First-principles data

monolayer ZrSe3 on Cr(110); r2SCAN+rVV10 (remark: the sheet didn't stay whole); unrelaxed work of adhesion: 4.37 J m⁻²; sheet-to-surface distance: 2.01 angstrom; contact work function: 4.94 eV; vacuum level with the sheet relative to that without it: 0.525 eV
single-layer SnSe supported on Ta2Se; r2SCAN+rVV10; unrelaxed work of adhesion: 0.369 J m⁻²; sheet-to-surface distance: 3.24 angstrom; contact work function: 3.77 eV; vacuum level with the sheet relative to that without it: 0.121 eV
monolayer MoS2 on CoSi2(111); r2SCAN+rVV10; unrelaxed work of adhesion: 0.381 J m⁻²; sheet-to-surface distance: 3.083 angstrom; contact work function: 5.236 eV; vacuum level with the sheet relative to that without it: -0.013 eV
single-layer PbI2 supported on Ni(100); r2SCAN+rVV10 (remark: the sheet didn't stay whole); unrelaxed work of adhesion: 1.75 J m⁻²; sheet-to-surface distance: 2.23 angstrom; contact work function: 5.07 eV; vacuum level with the sheet relative to that without it: -0.0656 eV
single-layer MoS2 supported on Ga(010); r2SCAN+rVV10; unrelaxed work of adhesion: 0.567 J m⁻²; sheet-to-surface distance: 2.59 angstrom; contact work function: 4.81 eV
single-layer WSe2 supported on Ag(110); r2SCAN+rVV10; unrelaxed work of adhesion: 0.703 J m⁻²; sheet-to-surface distance: 2.626 angstrom; contact work function: 4.123 eV
single-layer ZrSe3 supported on Pt(100); r2SCAN+rVV10 (remark: the sheet didn't stay whole); unrelaxed work of adhesion: 2.09 J m⁻²; sheet-to-surface distance: 2.26 angstrom; contact work function: 5.81 eV; vacuum level with the sheet relative to that without it: -0.902 eV
single-layer antimonene supported on Al(111); r2SCAN+rVV10; unrelaxed work of adhesion: 0.563 J m⁻²; sheet-to-surface distance: 2.78 angstrom; contact work function: 4.07 eV
single-layer Bi2Se3 supported on Ti(10-10); r2SCAN+rVV10 (remark: the sheet didn't stay whole); unrelaxed work of adhesion: 6.063 J m⁻²; sheet-to-surface distance: 1.102 angstrom; contact work function: 3.846 eV; vacuum level with the sheet relative to that without it: 1.328 eV
single-layer MoTe2 supported on Re(0001); r2SCAN+rVV10; unrelaxed work of adhesion: 1.327 J m⁻²; sheet-to-surface distance: 2.649 angstrom; contact work function: 5.177 eV; vacuum level with the sheet relative to that without it: -0.953 eV
monolayer HfS2 on VTe2; r2SCAN+rVV10; unrelaxed work of adhesion: 0.296 J m⁻²; sheet-to-surface distance: 3.347 angstrom; contact work function: 4.825 eV; vacuum level with the sheet relative to that without it: 0.338 eV
single-layer α-In2Se3 (octahedral In down) supported on HfN(100); r2SCAN+rVV10 (remark: the sheet didn't stay whole); unrelaxed work of adhesion: 2.65 J m⁻²; sheet-to-surface distance: 2.65 angstrom; contact work function: 2.30 eV; vacuum level with the sheet relative to that without it: 1.64 eV